| Compound | Space group | System | Theory | Result |
|---|---|---|---|---|
| BiGeTe2 | R-3m | start: PBEsol | G0W0 from PBEsol | lifetime of electrons at 2 eV by G0W0 from PBEsol 5.3 fs; inelastic mean free path of electrons at 2 eV by G0W0 from PBEsol 4.7 nm; lifetime of holes at 2 eV by G0W0 from PBEsol 13.7 fs; inelastic mean free path of holes at 2 eV by G0W0 from PBEsol 12.0 nm; inelastic mean free path of electrons at 5 eV by G0W0 from PBEsol 2.2 nm |
| ZnGe2F6 | C2/c, #15 | p-type conduction | r²SCAN+SOC | Seebeck coefficient at 900 K (doping 1e+18 per cm³) 721 μV/K; Seebeck coefficient at 900 K (doping 1e+19 per cm³) 523 μV/K; Seebeck coefficient at 900 K (doping 1e+20 per cm³) 326 μV/K; Seebeck coefficient at 900 K (doping 1e+21 per cm³) 142 μV/K |